Simulation summary

## CaLaY₂ (R3̄m)
r2SCAN results
plasma frequency ω_p: 2.72 eV
Fermi velocity v_F (rms): 2.81 ×10⁵ m/s
ρ_0 × λ: 19.9 ×10⁻¹⁶ Ω m²
lowest free-carrier plasma energy: 2.70 eV
largest principal plasma frequency: 2.73 eV
resistivity scaling figure of merit ρλ for the best axis: 19.8 ×10⁻¹⁶ Ω m²